DFT results

* orthorhombic VRu<sub>3</sub>P<sub>2</sub> [#26]: r2SCAN 44 component of the elastic stiffness tensor in Voigt notation 94.9 GPa, 55 component of the elastic stiffness tensor in Voigt notation 125 GPa, 66 component of the elastic stiffness tensor in Voigt notation 116 GPa